compound & symmetry & method & mean imaginary dielectric constant ε₂ due to interband transitions at wavelengths of 800 to 2500 nm \\
\hline
TaZr$_2$B$_6$ & P6/mmm, no. 191 & r2SCAN & 21 \\
Zn$_5$Ru & Immm, no. 71 & r2SCAN & 17 \\
SnOsPa & P$\bar{6}$2m, no. 189 & r2SCAN & 25 \\
Ga$_7$ZnCa$_2$ & P$\bar{4}$m2, no. 115 & r2SCAN & 19 \\